Calculated properties

InAlSe2 (space group R3m) | DFT (PBEsol) (remark: doubtful: the k-mesh, or the interpolation on it, may be too coarse) | mean coefficient of linear thermal expansion at T = 300 K 21.43 ×10⁻⁶ K⁻¹ | linear thermal expansion coefficient perpendicular to the c axis at 300 K 6.719 ×10⁻⁶ K⁻¹ | linear expansion coefficient α∥c at 300 K 50.86 ×10⁻⁶ K⁻¹ | Grüneisen parameter at 300 K 1.898
gamma-MgH2 (space group Pbcn), started as Pbcn | r2SCAN meta-GGA (remark: doubtful) | mean coefficient of linear thermal expansion at T = 300 K 6.671 ×10⁻⁶ K⁻¹ | Grüneisen parameter at 300 K 0.544